Calculated properties

PTeI [P3m1, #156]
functional: optB86b-vdW
unit cell volume: 88.41 Å³
number of atoms in the cell: 3
volume per atom: 29.47 Å³

chalcopyrite-type zinc silicon diphosphide
functional: PBEsol
unit cell volume (Z = 4): 299.7 Å³

LiBa2PtO6 [I4/mmm]
functional: PET-OMAD-S (machine-learned potential)
unit cell volume (Z = 2): 259.2 Å³

MoCoPt6 [C2/m]
functional: r2SCAN
unit cell volume (Z = 2): 237.8 Å³

discandium carbide [P-3m1, #164]
functional: LDA
unit cell volume (3 atoms): 50.97 Å³

Ho2LuNi2 [C2/m, #12]
functional: r2SCAN
unit cell volume: 428.2 Å³
number of atoms in the cell: 20

MgMnCu4Zn2 [P4/mmm, #123]
functional: PET-OMat-S (machine-learned potential)
unit cell volume (Z = 1): 107.5 Å³

permingeatite (Cu3SbSe4)
functional: r2SCAN
unit cell volume (16 atoms): 362.5 Å³

Ta2VO6 [Cm, #8]
functional: r2SCAN
unit cell volume (36 atoms): 416.6 Å³

Ta3WN4 [Imm2, #44]
functional: PBEsol
unit cell volume (Z = 2): 167.6 Å³
volume per atom: 10.47 Å³

Zn3VO5 [I41/a, #88]
functional: r2SCAN+U
unit cell volume: 1632 Å³
number of formula units Z: 16

RhNi2Ag3 [P4/mmm, #123]
functional: r2SCAN
unit cell volume: 86.28 Å³
number of atoms in the cell: 6

TaSiC2 [P63mc, #186]
functional: r2SCAN
unit cell volume (8 atoms): 98.30 Å³
volume per atom: 12.29 Å³

ZnAu2GeO4 [I-42d]
functional: HSE06
unit cell volume (32 atoms): 485.8 Å³

NbMo5W2 [P-4m2, #115]
functional: r2SCAN
unit cell volume (8 atoms): 129.8 Å³
volume per atom: 16.22 Å³

TiCu3 [Pmmn]
functional: r2SCAN
unit cell volume (8 atoms): 100.8 Å³

Ba3Y2MoO9 [P-3m1, #164]
functional: PET-OMat-S (machine-learned potential)
unit cell volume: 238.2 Å³
number of atoms in the cell: 15

magnesium germanium diphosphide [Pna21, #33]
functional: r2SCAN
unit cell volume (16 atoms): 354.2 Å³

ordered NiAs0.5Sb0.5 [P-6m2, #187]
functional: MACE-MPA-0 (machine-learned potential)
unit cell volume (4 atoms): 64.64 Å³

germanium disulphide [P3121, #152]
functional: B1WC
unit cell volume: 200.5 Å³
number of formula units Z: 3

BaMg2As2 [I4/mmm, #139]
functional: r2SCAN+rVV10
unit cell volume (Z = 2): 255.3 Å³
volume per atom: 25.53 Å³

ZrSi5N8 [R-3m]
functional: AM05
unit cell volume (hexagonal axes, 42 atoms): 386.7 Å³

Na2In2GeS6 [Cc]
functional: rev-vdW-DF2
unit cell volume (44 atoms): 1118 Å³
volume per atom: 25.40 Å³

Pt2PdGa [Fmmm]
functional: HSE06
unit cell volume (32 atoms): 474.2 Å³

CsAgCl2 [P4/nmm, #129]
functional: HSEsol
unit cell volume (Z = 2): 243.7 Å³

Cd8S4TeSe3 [P3m1]
functional: Stillinger-Weber (force field)
unit cell volume: 431.1 Å³
number of formula units Z: 1

GaAlP2 [P-4m2]
functional: MACE-MPA-0+D3(BJ) (machine-learned potential)
unit cell volume: 80.88 Å³
number of atoms in the cell: 4

CsLi(BF4)2 [P-4]
functional: r2SCAN
unit cell volume: 231.8 Å³
number of formula units Z: 1

chalcopyrite CuGaTe2 [I-42d]
functional: PET-MAD-S 1.6 (machine-learned potential)
unit cell volume: 438.8 Å³
number of formula units Z: 4

Ti2Co7 [Fmmm]
functional: PET-OMat-S (machine-learned potential)
unit cell volume: 426.9 Å³
number of formula units Z: 4
volume per atom: 11.86 Å³

SrThN2 [R-3m]
functional: r2SCAN+rVV10
unit cell volume (hexagonal axes, Z = 3): 217.4 Å³
volume per atom: 18.12 Å³

NaCl-type lanthanum mononitride
functional: PBEsol
unit cell volume: 144.7 Å³
number of formula units Z: 4